Simulation summary

α-Si3N4 (P31c), Mn on Si's site, site 6c at 0.08 0.51 0 / r2SCAN with HSE06 band edges (remark: further charges may be stable) / unpaired electrons (charge +1) 2 / unpaired electrons (charge 0) 3 / unpaired electrons (charge -1) 4 / unpaired electrons (charge -2) 5
Sr3BO3P (P63/mmc), P-on-B antisite (P_B) / r2SCAN with HSE06 band edges (remark: further charges may be stable) / unpaired electrons (charge +1) 1 / unpaired electrons (charge 0) 0.00
ordered Hg0.5Zn0.5S (Pmn21), S-on-Hg antisite (S_Hg) / r2SCAN with HSE06 band edges (remark: further charges may be stable) / unpaired electrons (charge +2) 0.00 / unpaired electrons (charge +1) 1 / unpaired electrons (charge 0) 0.00 / unpaired electrons (charge -2) 0.00
ordered Mg0.5Cd0.5Te0.75Se0.25 (C2), Mg vacancy defect (Vac_Mg) / r2SCAN+rVV10 with HSE06 band edges (remark: further charges may be stable) / unpaired electrons (charge +2) 0.00 / unpaired electrons (charge 0) 0.00 / unpaired electrons (charge -1) 1 / unpaired electrons (charge -2) 0.00